First-principles data

gallium aluminum antimonide GaAlSb₂ [P-4m2, No. 115] | r2SCAN+rVV10 | vibrational contribution to the entropy at 50 K: 20.4 J/(mol K) | vibrational contribution to the entropy at 100 K: 52.8 J/(mol K) | vibrational contribution to the entropy at 200 K: 104.4 J/(mol K) | vibrational contribution to the entropy at 298 K: 140.0 J/(mol K) | vibrational contribution to the entropy at 600 K: 207.2 J/(mol K) | vibrational contribution to the entropy at 1000 K: 257.6 J/(mol K)
Ba2ZrF8 [Pnma] | r²SCAN | constant-volume heat capacity at 50 K: 59 J/(mol K) | constant-volume heat capacity at 100 K: 128 J/(mol K) | constant-volume heat capacity at 200 K: 207 J/(mol K) | constant-volume heat capacity at 298 K: 239 J/(mol K) | constant-volume heat capacity at 600 K: 264 J/(mol K) | constant-volume heat capacity at 1000 K: 271 J/(mol K)
YRhSb [P-62m] | r²SCAN | E_hull: 50 meV atom⁻¹ | cohesive energy: 5.10 eV per atom | DOS at E_F: 0.54 per eV per atom | unrenormalised electronic heat capacity coefficient: 3.81 mJ/(mol K²) | crystal density: 8.26 g/cm^3 | formation energy E_f calculated with spin–orbit coupling (SOC): -1.062 eV per atom
intermetallic Ba₂Ga₂Sn [C2/m, No. 12] | r²SCAN | E_hull: 103 meV atom⁻¹ | cohesive energy: 3.19 eV per atom | DOS at E_F: 0.41 per eV per atom | unrenormalised electronic heat capacity coefficient: 4.85 mJ/(mol K²) | crystal density: 5.27 g/cm^3 | formation energy E_f calculated with spin–orbit coupling (SOC): -0.589 eV per atom
intermetallic HfTiTa₂Al₃ [P-6m2, No. 187] | r2SCAN, quasi-harmonic to first order, at constant pressure, with the electrons' part, if any | r2SCAN-calculated heat capacity Cp at 300 K: 163.1 J/(mol K)
cobalt nickel arsenide CoNiAs [P-62m, No. 189], (10-10)-oriented surface, 5.2 Å film | PBEsol+DMFT | Sommerfeld coefficient: 14.442 mJ/(mol K²)
CaAu2Al2 [P4/nmm] | r²SCAN | E_hull: 0.0 meV atom⁻¹ | cohesive energy: 3.91 eV per atom | DOS at E_F: 0.39 per eV per atom | unrenormalised electronic heat capacity coefficient: 4.60 mJ/(mol K²) | crystal density: 8.05 g/cm^3 | formation energy E_f calculated with spin–orbit coupling (SOC): -0.718 eV per atom
clinopyroxene CoCaSi₂O₆ | r2SCAN+U | constant-volume heat capacity at 50 K: 17 J/(mol K) | constant-volume heat capacity at 100 K: 61 J/(mol K) | constant-volume heat capacity at 200 K: 129 J/(mol K) | constant-volume heat capacity at 298 K: 169 J/(mol K) | constant-volume heat capacity at 600 K: 220 J/(mol K) | constant-volume heat capacity at 1000 K: 237 J/(mol K)
scandium iron silicide ScFe₄Si₂ [P4₂/mnm, No. 136], (001)-oriented surface, 3.7 Å film | PBEsol+DMFT | Sommerfeld coefficient: 106.40 mJ/(mol K²)
SnP2O6F2 [P-3] | r2SCAN+rVV10 | constant-volume heat capacity at 50 K: 30 J/(mol K) | constant-volume heat capacity at 100 K: 76 J/(mol K) | constant-volume heat capacity at 200 K: 139 J/(mol K) | constant-volume heat capacity at 298 K: 177 J/(mol K) | constant-volume heat capacity at 600 K: 235 J/(mol K) | constant-volume heat capacity at 1000 K: 258 J/(mol K)
hafnium cobalt silicide HfCo₃Si₂ [C2/m, No. 12] | r²SCAN | E_hull: 39 meV atom⁻¹ | cohesive energy: 5.55 eV per atom | DOS at E_F: 0.41 per eV per atom | unrenormalised electronic heat capacity coefficient: 5.76 mJ/(mol K²) | crystal density: 9.02 g/cm^3 | formation energy E_f calculated with spin–orbit coupling (SOC): -0.567 eV per atom
gallium bismuth antimonide Ga₂BiSb [P-4m2, No. 115] | r²SCAN | directionally averaged linear coefficient of thermal expansion (CTE) at 300 K: 7.300 ×10⁻⁶ K⁻¹ | thermodynamic Grüneisen parameter γ_th at 300 K: 0.794 | heat capacity at 300 K under constant pressure: 96.32 J/(mol K) | entropy at 298.15 K: 163.88 J/(mol K)
anti-NiAs-type NbN, at 5 GPa | PET-OMAD-S (machine-learned potential) | lowest optical phonon frequency at Γ (imaginary shown as negative): 191.9 cm^-1 | directionally averaged linear coefficient of thermal expansion (CTE) at 300 K: 5.560 ×10⁻⁶ K⁻¹ | basal-plane linear expansion coefficient α_⊥ at 300 K: 7.983 ×10⁻⁶ K⁻¹ | linear expansion coefficient α_∥c at 300 K: 0.714 ×10⁻⁶ K⁻¹ | thermodynamic Grüneisen parameter γ_th at 300 K: 1.774 | heat capacity at 300 K under constant pressure: 37.08 J/(mol K); vs expt.: NbN (cubic, Fm-3m) at ambient pressure: linear thermal expansion coefficient 10.1 10⁻⁶/K (293 to 1273 K); NbN (fcc, Fm-3m) at ambient pressure: linear thermal expansion coefficient 10.1 10⁻⁶/K; NbN (phase not stated) at ambient pressure: heat capacity 10.41 cal/(mol K) (293 K)
yttrium rhodium gallium germanide YRh₂GaGe [I4mm, No. 107] | r²SCAN | E_hull: 0.0 meV atom⁻¹ | cohesive energy: 5.29 eV per atom | DOS at E_F: 0.36 per eV per atom | unrenormalised electronic heat capacity coefficient: 4.20 mJ/(mol K²) | crystal density: 8.29 g/cm^3
MnP₂O₇ [P2₁, No. 4] | r2SCAN+U | vibrational contribution to the entropy at 50 K: 6 J/(mol K) | vibrational contribution to the entropy at 100 K: 28 J/(mol K) | vibrational contribution to the entropy at 200 K: 83 J/(mol K) | vibrational contribution to the entropy at 298 K: 136 J/(mol K) | vibrational contribution to the entropy at 600 K: 265 J/(mol K) | vibrational contribution to the entropy at 1000 K: 379 J/(mol K)
orthorhombic Zn₂BaAs₂ | r²SCAN | constant-volume heat capacity at 50 K: 50.0 J/(mol K) | constant-volume heat capacity at 100 K: 92.0 J/(mol K) | constant-volume heat capacity at 200 K: 114.5 J/(mol K) | constant-volume heat capacity at 298 K: 120.0 J/(mol K) | constant-volume heat capacity at 600 K: 123.5 J/(mol K) | constant-volume heat capacity at 1000 K: 124.5 J/(mol K)